Calculated properties

Calculations on Cd2Re2O7 [Fd-3m] with r²SCAN yield a calculated band gap with SOC of 0.00 eV. Experiment gives it a band gap of 0 eV (pyrochlore, a metal, no gap).